DFT results

cubic ScTiNi2 in Fm-3m; DFT (r2SCAN); mass density 6.05 g cm⁻³; energy of cohesion 4.87 eV per atom; density of states at the Fermi level 0.92 per eV per atom